Computed values

We ran Stillinger-Weber (force field) on Hg₂Cd₃Se₅ (Imm2) and found that its unit cell volume is 557.4 Å³ and its number of formula units Z is 2.
When Al₅Cu₃ (Amm2) is calculated with AM05, the volume of the conventional unit cell (16 atoms) is 224.8 Å³ and the volume per atom is 14.05 Å³.